Computed values

HfMnRh2 (#123)
functional: DFT-r2SCAN
average imaginary part of the interband relative permittivity (800–2500 nm): 19

Ba2YGaTe5 (#36)
functional: r²SCAN+rVV10
elastic stiffness constant C44: 11.1 GPa
elastic stiffness constant C55: 31.6 GPa
elastic stiffness constant C66: 20.4 GPa

Sr7Al3N2 (#65)
functional: DFT-r2SCAN
ρ: 3.42 g/cm^3

BaRu4As12 (#204)
functional: DFT-r2SCAN
reflectivity at 450 nm: 50 %
reflectivity at 550 nm: 47 %
reflectivity at 633 nm: 42 %
reflectivity at 650 nm: 40 %

Cs3InO3 (#12)
functional: r²SCAN+rVV10
formation energy relative to the convex hull: 8 meV per atom
atomisation energy per atom: 3.52 eV atom⁻¹
ρ: 5.42 g/cm^3

fcc Ir (Fm-3m)
functional: BLYP
longitudinal sound velocity: 5.05 km s⁻¹
shear sound velocity: 2.93 km s⁻¹
T_Debye: 389 K
observed: longitudinal speed of sound 5.38 km/s (298 K), transverse speed of sound 3.145 km/s (298 K, quasi-isotropic), Debye temperature 425 K (fcc, 0 K)

SrNbO2N (#46), electron carriers
functional: r²SCAN + SOC
remark: The undoped crystal's own electrons and holes change the coefficient by 10 μV/K or more up to 10¹⁸ per cm³ at 900 K, and the second set's often at heavier doping and lower temperature too. Those values hang on the gap, and on giving electrons and holes the same relaxation time. r2SCAN usually makes a gap too narrow. HSE06 gives these bands a gap of 1.37 eV
S at carrier concentration 1e+18 cm⁻³ and T = 300 K: -470 μV/K
S at carrier concentration 1e+19 cm⁻³ and T = 300 K: -276 μV/K
S at carrier concentration 1e+20 cm⁻³ and T = 300 K: -112 μV/K
S at carrier concentration 1e+21 cm⁻³ and T = 300 K: -29 μV/K

TiAuIn (#216)
functional: G0W0@r²SCAN (with r²SCAN's spin-orbit coupling added)
smallest direct bandgap in single-shot GW (G₀W₀) with spin–orbit effects: 0.95 eV
calculated minimum direct gap minus fundamental gap from G0W0 with spin-orbit coupling: 0.57 eV

MgPbF6 (#148), (11-20) facet, slab thickness = 13.3 Å
functional: r²SCAN+SOC
remark: doubtful: it includes the strain energy of another functional's geometry
specific surface energy: 0.73 J m-2

Cs3Mn2Cl7 (#139)
functional: DFT-HSE06
calculated minimum direct band gap: 5.58 eV

Sc6SnSb5 (#12)
functional: r²SCAN+rVV10
occupation n_5s per Sb atom: 1.6
antimony 5s band centre (filled states only, Fermi level at zero): -9.07 eV
occupation n_5p per Sb atom: 4.0
antimony 5p band centre (filled states only, Fermi level at zero): -2.22 eV

V2CP MAX phase
functional: DFT-r2SCAN
Tc using a Morel–Anderson pseudopotential μ* of 0.10: 0.66 K
Tc using a Morel–Anderson pseudopotential μ* of 0.16: 0.00 K

ordered ZnGe0.5Si0.5N2 (#4), (10-1) facet, top layer N (out of ZnN), then Zn (out of ZnN) and Zn, from the bulk band edges
functional: DFT-HSE06
surface electron affinity: 2.89 eV

WCr4Ga (#216)
functional: DFT-r2SCAN
DOS(EF): 0.54 per eV per atom

Ti2Rh3 (I4/mmm)
functional: DFT-r2SCAN
λ_dip (reflectance): 660 nm
reflectivity at the bottom of the spectral dip: 47 %

BiIrO4 (#14), (001) facet, top layer O, then Bi
functional: DFT-r2SCAN
specific surface energy: 0.76 J m-2

InGaAs (In fraction 0.75)/AlAs heterojunction, strained to In0.3125Ga0.6875As (001)
functional: HSE06 + SOC
ΔEc (AlAs relative to In0.75Ga0.25As): 0.720 eV
ΔEv (In0.75Ga0.25As relative to AlAs): 0.611 eV
calculated Eg(In0.75Ga0.25As): 0.466 eV
calculated Eg(AlAs): 1.80 eV

TiAl on CdZnTe2(110)
functional: DFT-r2SCAN
specific interfacial energy: 0.72 J m-2

Cs3LaBi2Te6 (#12)
functional: r²SCAN+rVV10
lanthanum electric field gradient (Vzz): 3.55 ×10²¹ V/m²
La-site field-gradient asymmetry parameter: 0.11
magnitude of the La quadrupole coupling constant: 17.7 MHz
La NQR frequency ν_NQR (highest line): 3.79 MHz
bismuth electric field gradient (Vzz): -3.56 ×10²¹ V/m²
Bi-site field-gradient asymmetry parameter: 0.04

Ni3ZnB2 (C2/m), (20-1) surface, ending in B over Ni
functional: DFT-r2SCAN
mean tensile surface stress (τ11 + τ22)/2: 2.7 N/m

KLi2BO3 (#62), (011) facet, top layer Li, then K
functional: DFT-r2SCAN
shift of the outer Li atoms toward the vacuum, relative to the slab midplane: -0.47 angstrom

Sc3VO6 (#206)
functional: r²SCAN+rVV10
bulk modulus: 190 GPa

Cu5Zn (#12)
functional: DFT-r2SCAN
atomic volume: 11.8 Å³/atom

VPt9In2 (#123)
functional: DFT-r2SCAN
occupation n_5p per In atom: 2.1
indium 5p band centre (filled states only, Fermi level at zero): -4.81 eV